compound	symmetry	method	result
KCs$_2$SbF$_6$	Fm$\bar{3}$m	DFT-PBEsol	cell volume V (40 atoms) 841.6 Å³
cubic TiSrO$_3$	-	optB86b-vdW	cell volume V (5 atoms) 60.10 Å³
niobium zirconium nitride (NbZrN$_2$)	P$\bar{6}$m2	MS-PBEl	cell volume V (Z = 1) 45.18 Å³
Nb-Os-Sn compound Nb$_2$Os$_3$Sn$_2$	R3m	DFT (LDA)	cell volume V (hexagonal axes) 366.7 Å³; number of atoms in the cell 21
Ba$_2$SH$_2$	P$\bar{3}$m1	PET-MAD-S 1.6 (machine-learned potential)	cell volume V 127.9 Å³; number of formula units Z 1; volume per atom 25.58 Å³
magnesium indium tin arsenide (MgIn$_2$SnAs$_4$)	I$\bar{4}$2m	DFT-HSE06	cell volume V (16 atoms) 449.1 Å³
Li-Mg-Ru-Zn compound Li$_3$MgRu$_4$Zn$_4$	Cm	DFT-PBEsol	cell volume V 318.7 Å³; number of formula units Z 2; volume per atom 13.28 Å³
FePS$_3$	C2/m	rev-vdW-DF2	cell volume V 371.6 Å³; number of atoms in the cell 20; volume per atom 18.58 Å³
Ce-Ni-Al compound CeNi$_2$Al$_3$	P6/mmm	HSE06+D3	cell volume V 94.56 Å³; number of atoms in the cell 6
strontium zinc phosphide (Sr$_2$ZnP$_2$)	Ibam	DFT-PBE	cell volume V 508.2 Å³; number of atoms in the cell 20
La2TaN3	C2/c	DFT-r2SCAN	cell volume V (48 atoms) 797.3 Å³
cesium strontium niobium oxide (CsSr$_6$Nb$_{16}$O$_{32}$)	Pmm2	DFT-r2SCAN	cell volume V (Z = 1) 794.8 Å³
C$_{14}$H$_{14}$Cl$_2$N$_2$O$_4$Zn	C2/c	r²SCAN+rVV10	cell volume V 1595 Å³; number of atoms in the cell 148; volume per atom 10.78 Å³
CoTeS	P3m1	rVV10	cell volume V 58.88 Å³; number of formula units Z 1; volume per atom 19.63 Å³
La4Ir3Ga	Pmm2	DFT-r2SCAN	cell volume V (Z = 1) 199.5 Å³
lutetium tungsten oxide (Lu$_2$WO$_6$)	I$\bar{4}$2m	DFT-HSE06	cell volume V 246.0 Å³; number of formula units Z 2